Calculated properties

We ran HSE06+D3 on TlYS2 (R-3m) and found that its unit-cell volume (hexagonal axes, 12 atoms) is 299.2 Å³.
We ran r2SCAN+rVV10 on rubidium germanium bromide (R-3) and found that its unit-cell volume (hexagonal axes, Z = 6) is 1108 Å³ and its volume per atom is 36.92 Å³.